Calculated properties

[DFT (r2SCAN)] Sc2RuTe2 [I-42d]: unit cell volume = 467.0 Å³, number of formula units Z = 4
[MACE-MPA-0 (machine-learned potential)] orthorhombic ScGeSbTe₄ [#67]: unit cell volume (28 atoms) = 857.8 Å³
[DFT (r2SCAN)] tetragonal HfNi₆Sn [#123]: unit cell volume (Z = 1) = 100.5 Å³
[DFT (r2SCAN)] hexagonal CuTaSe₂ [#186]: unit cell volume (8 atoms) = 149.0 Å³
[PET-OMat-S (machine-learned potential)] tetragonal FeCo₂Ga [#123]: unit cell volume = 47.00 Å³, number of formula units Z = 1, volume per atom = 11.75 Å³
[r²SCAN+D3(BJ)] monoclinic Bi₂S₂Te [#12]: unit cell volume (Z = 2) = 288.6 Å³, volume per atom = 28.86 Å³
[hybrid DFT (HSE06)] SrAg4Hg [P-6m2]: unit cell volume = 137.8 Å³, number of formula units Z = 1, volume per atom = 22.97 Å³
[MACE-MPA-0+D3(BJ) (machine-learned potential)] tetragonal LiBiTi₂O₆ [#99]: unit cell volume (10 atoms) = 128.0 Å³, volume per atom = 12.80 Å³
[DFT (r2SCAN)] cubic Ba₄Mg₆F₁₉ [#197]: unit cell volume (Z = 2) = 846.2 Å³
[DFT (r2SCAN)] orthorhombic InAg₂Sb [#25]: unit cell volume (4 atoms) = 88.52 Å³
[r²SCAN+U] monoclinic SrFe₂SiO₅ [#11]: unit cell volume = 930.2 Å³, number of formula units Z = 8
[DFT (r2SCAN)] PbMgSn2S4 [Cmmm]: unit cell volume = 372.4 Å³, number of atoms in the cell = 16, volume per atom = 23.27 Å³
[DFT (r2SCAN)] orthorhombic hafnium monosilicide [#63]: unit cell volume = 135.0 Å³, number of atoms in the cell = 8, volume per atom = 16.87 Å³
[DFT (PBE)] TiAlAs [Fdd2]: unit cell volume (Z = 8) = 383.8 Å³
[hybrid DFT (HSE06)] orthorhombic magnesium gallate [#64]: unit cell volume = 305.3 Å³, number of atoms in the cell = 28
[r²SCAN+rVV10] yellow-phase rubidium lead iodide: unit cell volume = 880.4 Å³, number of atoms in the cell = 20